| compound | symmetry | theory | remark | result |
|---|---|---|---|---|
| Se | C2221 | HSE06+SOC | - | undoped Seebeck coefficient (c, 900 K) -378 μV/K |
| Ba₃Te₂Se | Immm | r2SCAN+SOC | - | undoped Seebeck coefficient (a, 900 K) -379 μV/K; undoped Seebeck coefficient (b, 900 K) -367 μV/K; undoped Seebeck coefficient (c, 900 K) -408 μV/K |
| SrWON2 | P1 | r2SCAN+SOC | The undoped crystal's own electrons and holes change the coefficient by 10 μV/K or more up to 10¹⁹ per cm³ at 900 K, and the second set's often at heavier doping and lower temperature too. Those values hang on the gap, and on giving electrons and holes the same relaxation time. r2SCAN usually makes a gap too narrow. HSE06 gives these bands a gap of 1.41 eV | undoped Seebeck coefficient (best conducting, 600 K) -304 μV/K; undoped Seebeck coefficient (best conducting, 900 K) -247 μV/K; undoped Seebeck coefficient (second, 600 K) -543 μV/K; undoped Seebeck coefficient (second, 900 K) -341 μV/K; undoped Seebeck coefficient (third, 600 K) 836 μV/K; undoped Seebeck coefficient (third, 900 K) 598 μV/K |
| Ba₂MgBiSb | Cmc2₁ | HSE06+SOC | - | undoped Seebeck coefficient (a, 600 K) -254 μV/K; undoped Seebeck coefficient (a, 900 K) -218 μV/K; undoped Seebeck coefficient (b, 600 K) 324 μV/K; undoped Seebeck coefficient (b, 900 K) 262 μV/K; undoped Seebeck coefficient (c, 600 K) -178 μV/K; undoped Seebeck coefficient (c, 900 K) -122 μV/K |
| La₃SnO₆ | Cmc2₁ | r2SCAN+SOC | The undoped crystal's own electrons and holes change the coefficient by 10 μV/K or more up to 10²⁰ per cm³ at 300 K, up to 10²⁰ at 600 K and up to 10²¹ at 900 K, and the second set's often at heavier doping and lower temperature too. Those values, of which some even have their sign reversed, hang on the overlap, and on giving electrons and holes the same relaxation time. r2SCAN can close a real gap. HSE06 gives these bands no gap | undoped Seebeck coefficient (a, 300 K) -2 μV/K; undoped Seebeck coefficient (a, 600 K) -2 μV/K; undoped Seebeck coefficient (a, 900 K) -3 μV/K; undoped Seebeck coefficient (b, 300 K) -1 μV/K; undoped Seebeck coefficient (b, 600 K) -1 μV/K; undoped Seebeck coefficient (b, 900 K) -2 μV/K |
| CdSbP | C2 | r2SCAN+SOC | The undoped crystal's own electrons and holes change the coefficient by 10 μV/K or more up to 10¹⁸ per cm³ at 600 K and up to 10¹⁹ at 900 K, and the second set's often at heavier doping and lower temperature too. Those values hang on the gap, and on giving electrons and holes the same relaxation time. r2SCAN usually makes a gap too narrow. HSE06 gives these bands a gap of 0.69 eV | undoped Seebeck coefficient (best conducting, 300 K) 587 μV/K; undoped Seebeck coefficient (best conducting, 600 K) 258 μV/K; undoped Seebeck coefficient (best conducting, 900 K) 97 μV/K; undoped Seebeck coefficient (second, 300 K) -449 μV/K; undoped Seebeck coefficient (second, 600 K) -172 μV/K; undoped Seebeck coefficient (second, 900 K) -61 μV/K |
| omeiite (OsAs₂) | Pnnm | r2SCAN+SOC | The undoped crystal's own electrons and holes change the coefficient by 10 μV/K or more up to 10¹⁸ per cm³ at 600 K and up to 10¹⁹ at 900 K, and the second set's often at heavier doping and lower temperature too. Those values, of which some even have their sign reversed, hang on the gap, and on giving electrons and holes the same relaxation time. r2SCAN usually makes a gap too narrow. HSE06 gives these bands a gap of 1.20 eV | undoped Seebeck coefficient (600 K) -206 μV/K; undoped Seebeck coefficient (900 K) -200 μV/K |
| Ag₃SiF₇ | Cm | r2SCAN+SOC | The undoped crystal's own electrons and holes change the coefficient by 10 μV/K or more up to 10¹⁸ per cm³ at 900 K, and the second set's often at heavier doping and lower temperature too. Those values hang on the gap, and on giving electrons and holes the same relaxation time. r2SCAN usually makes a gap too narrow. HSE06 gives these bands a gap of 2.96 eV; The holes are so heavy that they may hop rather than move in bands, which the calculation assumes | undoped Seebeck coefficient (best conducting, 900 K) -796 μV/K; undoped Seebeck coefficient (second, 900 K) -896 μV/K; undoped Seebeck coefficient (third, 900 K) -833 μV/K |